VLiSi$_2$O$_6$ (space group C2/c); r2SCAN+U; elastic constant (C44): 77.3 GPa; elastic constant (C55): 70.2 GPa; elastic constant (C66): 101 GPa; elastic constant (C15): 21.4 GPa; elastic constant (C25): 4.4 GPa; elastic constant (C35): -5.5 GPa
AgLaGeTe$_3$ (space group P2$_1$/m); r2SCAN+rVV10; formation energy: -0.8 eV/atom